Calculated properties

We ran r²SCAN on Cu2AuZnAl in P21/m and found that its permittivity at 633 nm (ε1) is -15 and its permittivity at 633 nm (ε2) is 10. When Ca$_2$Rh$_5$GaP$_2$ in P4/mbm, tetragonal is calculated with r²SCAN, the permittivity at 633 nm (ε1) is 1.5 and the permittivity at 633 nm (ε2) is 18. We ran r²SCAN on NbRu3Al2 in P4/mmm and found that its permittivity at 633 nm (ε1) is 17 and its permittivity at 633 nm (ε2) is 22. We ran r²SCAN on ScTa$_5$C$_4$ in C2/m, monoclinic and found that its permittivity at 633 nm (ε1) is 4.1 and its permittivity at 633 nm (ε2) is 20. When SrPt2Zn3 in P6/mmm is calculated with r²SCAN, the permittivity at 633 nm (ε1) is -10 and the permittivity at 633 nm (ε2) is 9.8. We ran r²SCAN on La$_3$Mg$_3$AuTl$_2$ in P-62m, hexagonal and found that its permittivity at 633 nm (ε1) is -5.5 and its permittivity at 633 nm (ε2) is 22. We ran r²SCAN on Sc$_4$HfAl$_3$ in P4/mmm, tetragonal and found that its permittivity at 633 nm (ε1) is -3.2 and its permittivity at 633 nm (ε2) is 24. We ran r²SCAN on Y$_2$IrPd$_3$In$_2$ in P3m1, trigonal and found that its permittivity at 633 nm (ε1) is -4.9 and its permittivity at 633 nm (ε2) is 13.